DFT results

* Hf2Y2O7 pyrochlore: r2SCAN crystal density 7.51 g/cc, energy relative to competing phases 34 meV atom⁻¹, E_coh per atom 7.55 eV atom⁻¹
* Heusler Ru2TiSi: TM DOS within ~0.2 eV of E_F 0.021 states/eV per atom